DFT results

With r2SCAN meta-GGA, we obtain for Ba2SnOF6 [Cc] a spontaneous polarisation of 29.9 μC/cm², a switching barrier upper bound of 104 meV/atom, a polar well depth upper bound of 25.8 meV/atom, an ideal switching field upper bound of 101 MV/cm and a non-polar reference's energy above the crystal of 96.1 meV/atom.

With r²SCAN+rVV10, we obtain for Ba5OS4 [I4] a spontaneous polarisation of 9.0 μC/cm², a switching barrier upper bound of 9.3 meV/atom, a polar well depth upper bound of 9.3 meV/atom, an ideal switching field upper bound of 8.4 MV/cm and a non-polar reference's energy above the crystal of 9.3 meV/atom.